Simulation summary

BaPtIn<sub>4</sub> in #63 was studied in r2SCAN meta-GGA, where its resistivity times mean free path along worst axis equals 31.5 ×10⁻¹⁶ Ω m².